{"compound": "Ni6CrO8", "space_group": "Fm-3m", "method": "r2SCAN+U", "unit cell volume (60 atoms) [Å³]": 579.6}
{"compound": "Ca2B2O5 (dicalcium diborate)", "space_group": "P-1", "method": "DFT-r2SCAN", "conventional cell volume [Å³]": 219.4, "number of atoms in the cell": 18}
{"compound": "Co4In3Sn4Pb", "space_group": "Amm2", "method": "DFT-PBEsol", "cell volume [Å³]": 433.6, "number of atoms in the cell": 24}
{"compound": "MnAu3S4", "space_group": "I-42m", "method": "DFT-PBEsol", "volume of the conventional unit cell [Å³]": 323.5, "number of formula units Z": 2, "volume per atom [Å³]": 20.22}
{"compound": "SnPb5Te6", "space_group": "P-31m", "method": "optPBE-vdW", "volume of the unit cell (12 atoms) [Å³]": 433.6}
{"compound": "Co8MnAl3Ga4", "space_group": "Pm-3m", "method": "DFT-r2SCAN", "unit-cell volume (Z = 1) [Å³]": 183.5}
{"compound": "Cs3Er5P6S24", "space_group": "Cc", "method": "HSEsol", "unit-cell volume (Z = 4) [Å³]": 4115}
{"compound": "Ca(N3)Cl", "space_group": "P21/m", "method": "DFT-r2SCAN", "unit-cell volume [Å³]": 152.1, "number of atoms in the cell": 10}